DFT results

We ran r2SCAN+rVV10 shifted to the HSE06 gap on C10H6N8 (P21/c, #14) and found that its refractive index at long wavelengths is 1.89, its electronic permittivity is 3.57, its refractive index at 589 nm is 1.96, its birefringence at long wavelengths is 0.574, its birefringence at 589 nm is 0.654 and its Abbe number is 14.
When YAlGeO5 (Pbam, #55) is calculated with r2SCAN shifted to the HSE06 gap, the refractive index at long wavelengths is 1.85, the electronic permittivity is 3.43, the refractive index at 589 nm is 1.87, the birefringence at long wavelengths is 0.044, the birefringence at 589 nm is 0.047 and the Abbe number is 57.
When CaLaMnCrO6 (Pc) is calculated with r2SCAN+U shifted to the HSE06 gap, the refractive index at long wavelengths is 2.30, the electronic permittivity is 5.29, the refractive index at 589 nm is 2.40, the birefringence at long wavelengths is 0.009, the birefringence at 589 nm is 0.010 and the onset of direct absorption at 1 per μm is 3.50 eV.
We ran r2SCAN shifted to the HSE06 gap on PmSnSbO6 (P-31c) and found that its refractive index at long wavelengths is 1.87, its electronic permittivity is 3.49, its refractive index at 589 nm is 1.90, its birefringence at long wavelengths is 0.038, its birefringence at 589 nm is 0.039 and its Abbe number is 46.
When Rb2TcCl6 (I4/mmm, #139) is calculated with r2SCAN+rVV10 shifted to the HSE06 gap, the refractive index at long wavelengths is 1.88, the electronic permittivity is 3.55, the refractive index at 589 nm is 1.95, the Abbe number is 17, the onset of direct absorption at 1 per μm is 3.49 eV and the theoretical onset above band gap is 0.36 eV.
We ran r2SCAN shifted to the HSE06 gap on CsKSiF6 (P312, #149) and found that its refractive index at long wavelengths is 1.35, its electronic permittivity is 1.81, its refractive index at 589 nm is 1.35, its birefringence at long wavelengths is 0.005, its birefringence at 589 nm is 0.005 and its Abbe number is 110.
When HgAl2TeSe3 (P1, #1) is calculated with r2SCAN+rVV10 shifted to the HSE06 gap, the refractive index at long wavelengths is 2.62, the electronic permittivity is 6.84, the refractive index at 589 nm is 2.90, the birefringence at long wavelengths is 0.101, the birefringence at 589 nm is 0.183 and the onset of direct absorption at 1 per μm is 2.32 eV.
When RbAuCl4 (C2/c, #15) is calculated with r2SCAN+rVV10 shifted to the HSE06 gap, the refractive index at long wavelengths is 1.93, the electronic permittivity is 3.73, the refractive index at 589 nm is 2.02, the birefringence at long wavelengths is 0.169, the birefringence at 589 nm is 0.198 and the Abbe number is 11. Measurements on it find a refractive index of 1.758 (at 589 nm, middle principal value).
We ran r2SCAN+rVV10 shifted to the HSE06 gap on FrDyTe4 (P4/nbm, #125) and found that its refractive index at long wavelengths is 2.96, its electronic permittivity is 8.78, its refractive index at 589 nm is 3.93, its birefringence at long wavelengths is 0.789, its birefringence at 589 nm is 1.807 and its onset of direct absorption at 1 per μm is 1.93 eV.
When K4Fe3F12 (C2/m) is calculated with r2SCAN+U shifted to the HSE06 gap, the refractive index at long wavelengths is 1.52, the electronic permittivity is 2.32, the refractive index at 589 nm is 1.54, the birefringence at long wavelengths is 0.016, the birefringence at 589 nm is 0.018 and the onset of direct absorption at 1 per μm is 4.40 eV.
We ran r2SCAN+rVV10 shifted to the HSE06 gap on CuIn4AlSe8 (P-42m, #111) and found that its refractive index at long wavelengths is 2.67, its electronic permittivity is 7.10, its refractive index at 589 nm is 2.90, its birefringence at long wavelengths is 0.086, its birefringence at 589 nm is 0.169 and its onset of direct absorption at 1 per μm is 1.36 eV.
When OsHCl6 (P-1, #2) is calculated with r2SCAN+rVV10 shifted to the HSE06 gap, the refractive index at long wavelengths is 2.32, the electronic permittivity is 5.39, the refractive index at 589 nm is 2.88, the birefringence at long wavelengths is 0.392, the birefringence at 589 nm is 0.842 and the onset of direct absorption at 1 per μm is 1.90 eV.
When NaSn2F5 (P42/nbc, #133) is calculated with r2SCAN shifted to the HSE06 gap, the refractive index at long wavelengths is 1.70, the electronic permittivity is 2.90, the refractive index at 589 nm is 1.75, the birefringence at long wavelengths is 0.043, the birefringence at 589 nm is 0.055 and the Abbe number is 23.
When Na2YSbTe4 (P2/m, #10) is calculated with r2SCAN+rVV10 shifted to the HSE06 gap, the refractive index at long wavelengths is 3.22, the electronic permittivity is 10.3, the refractive index at 589 nm is 4.60, the birefringence at long wavelengths is 0.378, the birefringence at 589 nm is 1.434 and the onset of direct absorption at 1 per μm is 1.89 eV.
We ran r2SCAN+rVV10 shifted to the HSE06 gap on RbCuAuCl6 (P1, #1) and found that its refractive index at long wavelengths is 1.95, its electronic permittivity is 3.78, its refractive index at 589 nm is 2.08, its birefringence at long wavelengths is 0.461, its birefringence at 589 nm is 0.646 and its onset of direct absorption at 1 per μm is 2.66 eV.
When (C6H4O2)(C6I2F4) (P-1) is calculated with r2SCAN+rVV10 shifted to the HSE06 gap, the refractive index at long wavelengths is 1.89, the electronic permittivity is 3.57, the refractive index at 589 nm is 2.25, the birefringence at long wavelengths is 0.570, the birefringence at 589 nm is 1.144 and the onset of direct absorption at 1 per μm is 2.08 eV.